At the r²SCAN level, Ba1 Hf2 K1 Pb2 S12 Ta1 Ti1 (No. 6) shows a density of 5.51 g/cm³, an energy above competing phases of 34 meV/atom and a cohesive energy of 4.94 eV/atom.

According to TASK, spinel ZnGa2O4 (on the r2SCAN structure) has a calculated band gap of 4.27 eV.

At the HSE06 level, CsCeCo2Br8 (R-3) shows a calculated least direct gap of 3.64 eV.

According to HSE06, I1 Sb2 Te1 (No. 166) has a calculated band gap of 0.50 eV.

According to r²SCAN shifted to the HSE06 gap, Ag3 As2 O8 Sc1 (No. 12) has a refractive index at long wavelengths of 1.95, an electronic permittivity of 3.79, a refractive index at 589 nm of 1.99, a birefringence at long wavelengths of 0.036, a birefringence at 589 nm of 0.039 and a Abbe number of 27.

At the PBEsol+DMFT level, Co1 Ni4 (No. 87) shows a largest lasting moment of a d shell in the paramagnet of 1.308 μB, a largest instantaneous moment of a d shell of 1.761 μB and a mass enhancement of the quasiparticles of 2.711.

At the r²SCAN+rVV10 level, a CdI2-type PdTe2(0001) slab (Te termination above Pd) shows a cleavage energy of 45.4 meV/Å² and a tensile surface stress averaged over directions of 0.7 N/m.

According to r²SCAN+rVV10, Bi1 Ga3 Se2 (No. 139) has a net moment of 0.00 μB/atom.